Calculated properties

compound; symmetry; functional; result
Mg2Si5N8; No. 9; DFT (r2SCAN); "electron Frohlich coupling 1.38; electron polaron binding 111 meV; electron polaron mass 0.56 m_e"
Ca5Sb3F; I4/mcm; r2SCAN+rVV10 and r2SCAN; "electron Frohlich coupling 1.27; electron polaron binding 30 meV; electron polaron mass 0.83 m_e; hole Frohlich coupling 0.879; hole polaron binding 21 meV; hole polaron mass 0.39 m_e"